Crystal	Space group	Case	Functional	Remark	Result	lab value
YTaC2	R-3m	-	PBEsol	-	direction-averaged ρλ 26.92 10⁻¹⁶ Ω m²; ρ<sub>0λ</sub> within the basal plane 30.02 10⁻¹⁶ Ω m²; ρλ along the c-axis 22.31 10⁻¹⁶ Ω m²; Poisson's ratio ν<sub>H</sub> in the Hill approximation 0.210; isotropic aggregate V<sub>P</sub> 6.811 km/s; aggregate shear-wave velocity V<sub>S</sub> 4.127 km/s	-
Cm2O2(CN2)	P-3m1	-	r2SCAN	-	formation energy from the elements -2.2 eV atom⁻¹	-
FeV4O12	P1	-	r2SCAN+U	-	11 component of the elastic stiffness tensor in Voigt notation 105 GPa; 12 component of the elastic stiffness tensor in Voigt notation 31.3 GPa; 13 component of the elastic stiffness tensor in Voigt notation 24.5 GPa; 22 component of the elastic stiffness tensor in Voigt notation 91.9 GPa; 23 component of the elastic stiffness tensor in Voigt notation 20.8 GPa; 33 component of the elastic stiffness tensor in Voigt notation 77.0 GPa	-
cubic NaTl<sub>2</sub>MoF<sub>6</sub>	Fm-3m	-	r2SCAN+U	-	ω<sub>max</sub> 530 cm⁻¹; average phonon wavenumber 193 cm⁻¹; Debye temperature from the mean lattice vibrational frequency 371 K; widest gap in the phonon density of states 167 cm⁻¹; ZPVE 36.0 meV atom⁻¹; constant-volume specific heat capacity at 298 K 0.350 J g⁻¹ K⁻¹	-
amorphous tantalum titanium oxide (Ti/(Ta+Ti) = 0.5)	-	-	r2SCAN+rVV10	a learned potential made the glass	harmonic c<sub>V</sub> at 100 K 0.156 J g⁻¹ K⁻¹; harmonic c<sub>V</sub> at 150 K 0.239 J g⁻¹ K⁻¹; harmonic c<sub>V</sub> at 200 K 0.305 J g⁻¹ K⁻¹; harmonic c<sub>V</sub> at 250 K 0.356 J g⁻¹ K⁻¹; harmonic c<sub>V</sub> at room temperature 0.394 J g⁻¹ K⁻¹; harmonic c<sub>V</sub> at 400 K 0.443 J g⁻¹ K⁻¹	-
SnS<sub>2</sub>/PtTe<sub>2</sub> bilayer	-	-	HSE06 with r2SCAN's spin-orbit shift	unreliable, as it has next to no gap	calculated band gap of PtTe<sub>2</sub> 0.646 eV; calculated band gap of SnS<sub>2</sub> 2.46 eV	-
zinc-blende CdS	-	-	B3LYP	-	calculated smallest valence-to-conduction band separation at the same k-point 2.20 eV	band gap 2.4 eV (sphalerite)
rhombohedral Y<sub>4</sub>As<sub>3</sub>	R-3m	-	r2SCAN+rVV10	-	mean atomic volume 27 Å^3/atom	-
orthorhombic Co<sub>2</sub>N	Pnnm	+2.4% equibiaxial strain in (001)	PBEsol	-	lowest ω<sub>opt</sub>(Γ) (< 0 if imaginary) 95.17 cm⁻¹	-
SiSe2	P21/c	B on Si's site, site 4e at 0.16 0.15 0.28	DD-RSH-CAM	further charges may be stable	(0/−) thermodynamic transition level above the valence band edge 1.15 eV; (0/−) thermodynamic transition level below the conduction band edge 2.61 eV	-
monoclinic Al<sub>2</sub>Si<sub>2</sub>O<sub>7</sub>	C2/m	electron transport	HSE06+SOC	-	thermopower S with 1e+18 carriers/cm³ at room temperature -382 μV/K; thermopower S with 1e+19 carriers/cm³ at room temperature -194 μV/K; thermopower S with 1e+20 carriers/cm³ at room temperature -59 μV/K	-
α-Ho<sub>2</sub>Si<sub>2</sub>O<sub>7</sub>	-	-	r2SCAN	-	mean atoms-in-molecules (AIM) charge on Ho 2.28 e; mean atoms-in-molecules (AIM) charge on Si 3.31 e; mean atoms-in-molecules (AIM) charge on O -1.60 e	-
rhombohedral CdZnS<sub>2</sub>	R3m	[0001] axis strained uniaxially by -2.4%	r2SCAN	-	average transverse strain 0.764 %	-
tetragonal SrCe<sub>3</sub>V<sub>4</sub>O<sub>16</sub>	P-4m2	-	HSE06	-	maximum absolute site-projected moment within Ce spheres 0.70 μB	-
DyPS4	I41/acd	at 300 K	r2SCAN	-	median heat-carrier MFP 61 nm; median speed of heat-carrying phonons 2.4 km/s; median heat-carrier lifetime 19 ps	-
Sr2LaRh4Sn3	P-4m2	-	r2SCAN	-	resistivity–mean free path product along the worst axis 180 ×10⁻¹⁶ Ω m²	-
rhombohedral WTe<sub>2</sub>	R3m	300 K	r2SCAN+rVV10	-	phonon frequency below which 50% of the heat is carried 47 cm⁻¹; phonon frequency below which 90% of the heat is carried 86 cm⁻¹	-
monoclinic C<sub>8</sub>H<sub>14</sub>O<sub>12</sub>Sr<sub>2</sub>	P2<sub>1</sub>/c	-	r2SCAN and r2SCAN+rVV10	-	electronic part of the relative permittivity (ε<sub>el</sub>) 2.50; ionic permittivity 2.59; refraction index 1.58; refractive index anisotropy (Δn) 0.054; electronic zero-frequency reflectivity R(0) 0.051; electronic part of the polarisability (α<sub>el</sub>) 26.8 Å³ per formula unit	-
rhombohedral CaMnIn<sub>4</sub>O<sub>8</sub>	R3m	-	r2SCAN+U	-	Mn NQCC (absolute value) 9.00 MHz; highest ν<sub>NQR</sub>(Mn) 2.69 MHz	-
hexagonal NaPuO<sub>2</sub>(CO<sub>3</sub>)	P6<sub>3</sub>/mmc	-	HSE06	-	calculated smallest valence-to-conduction band separation at the same k-point 4.59 eV	-
tetragonal Ca<sub>2</sub>Ir<sub>4</sub>GeAs<sub>3</sub>	P-4m2	-	r2SCAN	-	intensity reflection coefficient at 450 nm 40 %; intensity reflection coefficient at 550 nm 51 %; intensity reflection coefficient at 633 nm 52 %; intensity reflection coefficient at 650 nm 52 %	-
tetragonal CaCu<sub>2</sub>P<sub>2</sub>	I4/mmm	-	r2SCAN	-	calculated band gap 0.0 eV	-
tetragonal Y<sub>2</sub>Mg	P4/mmm	-	r2SCAN	-	absorption cross section per unit volume of a small sphere in water from 400 to 700 nm 20 μm²/μm³; absorption cross section per unit volume of a small sphere in water from 700 to 1350 nm 7.1 μm²/μm³	-
ZrRhBi	F-43m	-	r2SCAN	-	averaged Zr self-IFC 160 N/m; averaged Rh self-IFC 164 N/m; averaged Bi self-IFC 173 N/m	-
monoclinic LaCuSe<sub>2</sub>	P2/m	-	r2SCAN+rVV10	without LO-TO splitting	highest optical phonon frequency at Γ 199 cm⁻¹	-
orthorhombic TmMg<sub>7</sub>(001)	Cmcm	-	RPBE	on (001), next to Tm	activation barrier E<sub>a</sub> for dissociating gaseous H<sub>2</sub> on the surface, calculated with the RPBE functional 0.119 eV; dissociation barrier of adsorbed H<sub>2</sub> (RPBE) 0.18 eV; transition-state energy E<sub>TS</sub> for dissociative adsorption of H<sub>2</sub> with the RPBE functional 0.12 eV	-
C10H8Br2Fe	P21	-	r2SCAN+rVV10	-	44 component of the elastic stiffness tensor in Voigt notation 11.5 GPa; 55 component of the elastic stiffness tensor in Voigt notation 5.7 GPa; 66 component of the elastic stiffness tensor in Voigt notation 8.4 GPa; 15 component of the elastic stiffness tensor in Voigt notation 0.2 GPa; 25 component of the elastic stiffness tensor in Voigt notation -3.4 GPa; 35 component of the elastic stiffness tensor in Voigt notation 0.2 GPa	-
monoclinic Ga<sub>2</sub>O<sub>3</sub>	C2/m	interstitial Ti (Ti<sub>i</sub>) diffusion, β-phase, 4+ charge state	HSE06	-	migration barrier along [0 0 1] 0.86 eV	-
Cu6AlGe	P4/mmm	-	vdW-DF	-	density of states within about 0.2 eV of the Fermi energy 0.291 states/eV per atom	-
tetragonal InSb	P4<sub>2</sub>/mnm	-	r2SCAN	-	lattice constant a 8.004 Å; c-axis lattice parameter 4.646 Å; ρ 5.279 g/cm³; mean nearest-neighbour (NN) spacing 2.825 Å	InSb (zincblende, F-43m): density 5780 kg/m³, or 5.78 g/cm³ (298 K)
monoclinic HSbS<sub>2</sub>	C2/m	+0.8% equibiaxial strain in (010)	DD-PBE0+SOC	-	calculated band gap 2.0 eV	-
monoclinic Pd<sub>4</sub>Au<sub>5</sub>Zn<sub>2</sub>	P2/m	-	r2SCAN	-	resistivity–mean free path product along the worst axis 13.9 ×10⁻¹⁶ Ω m²	-